Calculated properties

- triclinic Mg2Hg4Se5S (#1): optB88-vdW (remark: doubtful: it includes the strain energy of another functional's geometry) energy of mixing ΔE_mix (reference states: MgHg2S3 and MgHg2Se3, both in space group Cm) 3.567 meV/atom